Ca2ZnN2 in I4/mmm, tetragonal, point defect Zn_Ca, in the growth that favours it most; r2SCAN with HSE06 band edges; formation energy at the VBM for charge state +2 2.89 eV; formation energy at the VBM for charge state 0 2.05 eV; formation energy at the VBM for charge state -2 5.96 eV
ordered ZrTe0.5S1.5 in C2/m, monoclinic; r2SCAN+SOC (remark: The undoped crystal's own electrons and holes change the coefficient by 10 μV/K or more up to 10¹⁹ per cm³ at 300 K, up to 10²⁰ at 600 K and up to 10²⁰ at 900 K, and the second set's often at heavier doping and lower temperature too. Those values hang on the gap, and on giving electrons and holes the same relaxation time. r2SCAN usually makes a gap too narrow. HSE06 gives these bands a gap of 0.39 eV); smallest eigenvalue of the σ/τ tensor at zero doping and 300 K 0.061 ×10¹⁸ per Ω m s; smallest eigenvalue of the σ/τ tensor at zero doping and 600 K 0.27 ×10¹⁸ per Ω m s; smallest eigenvalue of the σ/τ tensor at zero doping and 900 K 0.47 ×10¹⁸ per Ω m s
Mg3InBi in P-1, triclinic; r2SCAN+rVV10; In 5s projected DOS at the Fermi level (states/eV per In atom) 0.090; In 5p projected DOS at the Fermi level (states/eV per In atom) 0.58; Bi 6s projected DOS at the Fermi level (states/eV per Bi atom) 0.031; Bi 6p projected DOS at the Fermi level (states/eV per Bi atom) 0.41
wurtzite BeTe in P63mc; r²SCAN; convex hull distance ΔE_hull 6 meV per atom; atomisation energy per atom 3.49 eV/atom; ρ 5.01 g/cm³; formation energy with SOC -0.447 eV/atom [expt.: BeTe (F-43m): cohesive energy = 661 kJ/mol (heats of formation); BeTe (zincblende, F-43m): density = 5.09 g/cm³ (calculated density)]
BeSiAsP in I2_12_12_1, orthorhombic; r²SCAN (remark: signs depend on the cell's orientation); electronic contribution to the electro-optic coefficient r63 -1.15 pm/V; electronic contribution to the electro-optic coefficient r41 -1.14 pm/V; electronic contribution to the electro-optic coefficient r52 -1.13 pm/V
Ti4IrPt in P4/mmm, tetragonal; HSE; calculated VBM–CBM gap 0.00 eV
BaSrZnS3 in Pnma, orthorhombic, at 600 K; r2SCAN+rVV10; lattice component of thermal conductivity (κl) 1.3 W m-1 K-1; isotope-pure lattice thermal conductivity (LTC) 1.3 W m-1 K-1; κph with boundary scattering for 100 nm grains 1.1 W m-1 K-1; thermal diffusivity of the lattice 0.80 mm²/s; ρc_v 1.64 MJ/(m³ K); heat-capacity-weighted anharmonic linewidth-to-frequency ratio in percent 4.1
HoCr6Ge6 in Amm2, orthorhombic; r²SCAN; largest local spin moment inside an atomic sphere, neglecting 4f moments 2.80 μB
YZrCu2 in P4/mmm, tetragonal; r²SCAN; ωp 3.61 eV; root-mean-square Fermi velocity 3.68 ×10⁵ m/s; λ × ρ0 15.6 ×10⁻¹⁶ Ω m²; ωp,min 2.74 eV; highest plasma frequency ωp in any direction 3.98 eV; product of bulk resistivity and mean free path (ρ0λ) along the optimal axis 13.0 ×10⁻¹⁶ Ω m²
ScAl3 in R-3m, rhombohedral; GGA-PBEsol; basal-plane resistivity due to electron-phonon scattering at 300 K 14.60 μΩ-cm; phonon-induced electrical resistivity in the c direction at 300 K 18.64 μΩ-cm; e-ph coupling constant 0.232; electron mean free path at 300 K 12.64 nm
FrRbVSe3 in C2/m, monoclinic; r2SCAN+rVV10; density-of-states mass of conduction electrons 3.7 m0; effective density of states in the conduction band at 300 K 1.8e+20 cm^-3; splitting between the lowest CB and the next like-spin CB 0.02 eV; hole effective mass 7.1 m0; valence-band density-of-states effective mass 8.4 m0; valence band effective density of states Nv at 300 K 6.1e+20 cm^-3
MgBeSe2 in Cm, monoclinic; PET-OMAD-S (machine-learned potential); enthalpy of formation -0.97 eV/atom
Na2IrO3 in C2/m; r²SCAN; ⟨V_Bader⟩(Na) 7.6 Å³; ⟨V_Bader⟩(Ir) 13.0 Å³; ⟨V_Bader⟩(O) 13.1 Å³
CoCuAl in P3m1, trigonal; LDA; density of states within about 0.2 eV of the Fermi energy 0.711 states/eV per atom; spin polarization near the Fermi level -41.42 %; largest atomic spin magnetic moment 1.618 μB
HfS in I4_1md, tetragonal; GGA-PBEsol (remark: without LO-TO splitting); highest phonon wavenumber at q = 0 (without LO–TO splitting) 362 1/cm
SrGa3Ge in I4mm, tetragonal; anisotropic Eliashberg theory in r2SCAN; superconducting transition temperature from anisotropic Eliashberg theory in r2SCAN, including any correction for spin-orbit coupling 0.7 K
Sr2BiF2 in I4/mmm, tetragonal; r²SCAN; energy width ΔE of the hyperbolic window 2.22 eV; mean imaginary part of the interband dielectric function from 800 to 2500 nm 0.11
ThGeO4 in I4_1/amd, tetragonal; HSE; calculated direct gap Eg^dir 6.00 eV; calculated SOC-corrected band gap 5.73 eV; calculated minimum vertical band gap in the presence of SOC 5.77 eV
Ba2ScO3F in I4mm, Cr on Sc's site; DD-RSH-CAM; charge-state transition level (+2/+1) referenced to the VBM 1.01 eV; charge-state transition level (+2/+1) under the CBM 5.49 eV; charge-state transition level (+1/0) referenced to the VBM 1.90 eV; charge-state transition level (+1/0) under the CBM 4.60 eV; charge-state transition level (0/−1) referenced to the VBM 4.99 eV; charge-state transition level (0/−1) under the CBM 1.52 eV
Zr6Pt7Al16 in Fm-3m, cubic; r²SCAN; ħω_ph at 50% of cumulative ρ(77 K) 9.4 meV
Cs2AgHgCl6 in I4/mmm, tetragonal; r2SCAN+rVV10 shifted to the HSE06 gap; refractive index for 589 nm light polarised normal to the c axis 2.17; refractive index at 589 nm for light polarized along c 2.40
Rb2ZnSe2 in Ibam, orthorhombic; r2SCAN+rVV10 shifted to the HSE06 gap; RI at 589 nm (along a) 2.11; n (E ∥ b, λ = 589 nm) 2.12; refractive index at 589 nm for light polarized along c 2.20
K2CrOF5 in Cmcm; TM (remark: doubtful: it includes the strain energy of another functional's geometry); enthalpy of formation -2.62 eV/atom
In3BN2P2 in P3m1, trigonal; TM; density of states within about 0.2 eV of the Fermi energy 0.107 states/eV per atom